{"formula": "C14 Laves phase PrMn2", "xc": "r2SCAN meta-GGA", "nearest neighbours (Mn–Mn) [Å]": 2.81, "nearest neighbours (Pr–Mn) [Å]": 3.33}
{"formula": "Sr2La3CuFe4O15", "sg": "R-3m", "xc": "r²SCAN+U", "nearest neighbours (Fe–O) [Å]": 1.92, "nearest neighbours (Cu–O) [Å]": 1.95, "nearest neighbours (La–O) [Å]": 2.66, "nearest neighbours (Sr–O) [Å]": 2.74}
{"formula": "PtTeS", "sg": "P3m1", "xc": "r²SCAN+rVV10", "nearest neighbours (Pt–S) [Å]": 2.50, "nearest neighbours (Pt–Te) [Å]": 2.62}
{"formula": "Ba3SiP3", "sg": "Cmce", "xc": "r²SCAN+rVV10", "nearest neighbours (Si–P) [Å]": 2.28, "nearest neighbours (Ba–P) [Å]": 3.19}
{"formula": "Mn4SiO7", "sg": "P6_3", "xc": "r²SCAN+U", "nearest neighbours (Si–O) [Å]": 1.63, "nearest neighbours (Mn–O) [Å]": 1.92}
{"formula": "Cs2TlAcBr6", "sg": "P2_1/c", "xc": "r²SCAN+rVV10", "nearest neighbours (Ac–Br) [Å]": 3.02, "nearest neighbours (Tl–Br) [Å]": 3.22, "nearest neighbours (Cs–Br) [Å]": 3.60}
{"formula": "Dy5Ge3C", "sg": "P6_3/mcm", "xc": "r2SCAN meta-GGA", "nearest neighbours (Dy–C) [Å]": 2.47, "nearest neighbours (Dy–Ge) [Å]": 3.01}
{"formula": "La2PdPt3Sn2", "sg": "P3m1", "xc": "r2SCAN meta-GGA", "nearest neighbours (Pt–Sn) [Å]": 2.74, "nearest neighbours (Pd–Sn) [Å]": 2.78, "nearest neighbours (La–Pt) [Å]": 3.10}
{"formula": "Ca5ZnGa4", "sg": "P4/mmm", "xc": "r2SCAN meta-GGA", "nearest neighbours (Ca–Ga) [Å]": 3.15, "nearest neighbours (Ca–Zn) [Å]": 3.17}
{"formula": "Sc3Hf2In3", "sg": "Immm", "xc": "r2SCAN meta-GGA", "nearest neighbours (Hf–In) [Å]": 3.03, "nearest neighbours (Sc–In) [Å]": 3.05}
{"formula": "SrYSi2", "sg": "Amm2", "xc": "r2SCAN meta-GGA", "nearest neighbours (Si–Si) [Å]": 2.47, "nearest neighbours (Y–Si) [Å]": 3.04, "nearest neighbours (Sr–Si) [Å]": 3.13}
{"formula": "Y3Ag", "sg": "P4/mmm", "xc": "r2SCAN meta-GGA", "nearest neighbours (Y–Ag) [Å]": 3.14, "nearest neighbours (Y–Y) [Å]": 3.60}
{"formula": "HfPd7Sb2", "sg": "I4/mmm", "xc": "r2SCAN meta-GGA", "nearest neighbours (Pd–Sb) [Å]": 2.69, "nearest neighbours (Hf–Pd) [Å]": 2.80, "nearest neighbours (Pd–Pd) [Å]": 2.80}
{"formula": "RbPu2Br7", "sg": "Cmmm", "xc": "r²SCAN+rVV10", "nearest neighbours (Pu–Br) [Å]": 2.84, "nearest neighbours (Rb–Br) [Å]": 3.86}
{"formula": "BaMgSnSb2", "sg": "Cmc2_1", "xc": "r²SCAN+rVV10", "nearest neighbours (Mg–Sb) [Å]": 2.85, "nearest neighbours (Sn–Sb) [Å]": 3.03, "nearest neighbours (Ba–Sb) [Å]": 3.47}
{"formula": "K5Pa3Se8", "sg": "R-3m", "xc": "r²SCAN+rVV10", "nearest neighbours (Pa–Se) [Å]": 2.90, "nearest neighbours (K–Se) [Å]": 3.12}
{"formula": "RbKRh2O4", "sg": "P-6m2", "xc": "r2SCAN meta-GGA", "nearest neighbours (Rh–O) [Å]": 2.09, "nearest neighbours (K–O) [Å]": 2.64, "nearest neighbours (Rb–O) [Å]": 2.75}
{"formula": "FrLaHgS3", "sg": "Cmcm", "xc": "r²SCAN+rVV10", "nearest neighbours (Hg–S) [Å]": 2.48, "nearest neighbours (La–S) [Å]": 2.90, "nearest neighbours (Fr–S) [Å]": 3.57}
{"formula": "CdSnAsP", "sg": "Cc", "xc": "r²SCAN+rVV10", "nearest neighbours (Sn–P) [Å]": 2.52, "nearest neighbours (Cd–P) [Å]": 2.56, "nearest neighbours (Sn–As) [Å]": 2.60}
{"formula": "La3ZnO", "sg": "Pm-3m", "xc": "r²SCAN+rVV10", "nearest neighbours (La–O) [Å]": 2.50, "nearest neighbours (La–Zn) [Å]": 3.53}
{"formula": "SnAs3", "sg": "Pmm2", "xc": "r2SCAN meta-GGA", "nearest neighbours (As–As) [Å]": 2.52, "nearest neighbours (Sn–As) [Å]": 2.69}
{"formula": "Tl5AsS4Cl2", "sg": "Amm2", "xc": "r²SCAN+rVV10", "nearest neighbours (As–S) [Å]": 2.17, "nearest neighbours (Tl–Cl) [Å]": 3.00, "nearest neighbours (Tl–S) [Å]": 3.01}
{"formula": "LaCuGe3", "sg": "Cmmm", "xc": "r2SCAN meta-GGA", "nearest neighbours (Cu–Ge) [Å]": 2.39, "nearest neighbours (Ge–Ge) [Å]": 2.44, "nearest neighbours (La–Ge) [Å]": 3.21}
{"formula": "Rb8O5", "sg": "C2/m", "xc": "r²SCAN+rVV10", "nearest neighbours (Rb–O) [Å]": 2.65}